Computed values

GaAlSe2, Bi on the Se site (BiSe) (next to 3 Ga) in a sheet, 12.5% Bi substitution by r2SCAN => out-of-plane distance between the outermost atoms 5.344 Å, average nearest-neighbor distance at the 3-coordinate dopant site 2.756 Å, change in the in-plane area per atom 0.240 %
rhombohedral LaH2I (space group R-3m), 2D sheet, 1 ML by HSE06+D3 => out-of-plane distance between the outermost atoms 7.874 Å, unit-cell edge length a 4.089 Å